Computed values

- stannite-type Cu$_2$ZnSiTe$_4$, external pressure of 3 GPa: DD-RSH-CAM calculated E$_g$ 1.28 eV [measured: Cu2ZnSiTe4 (stannite, I-42m) at ambient pressure: band gap 1.47 eV (300 K, direct)]
- ScVIr2Sb2 [Pmn21]: r2SCAN ∂E$_g$/∂p -1.2 meV/GPa, calculated volumetric deformation potential of the energy gap 0.19 eV, calculated hydrostatic deformation potential of the lowest direct gap (dE/d ln V) 0.04 eV, bulk modulus B 157 GPa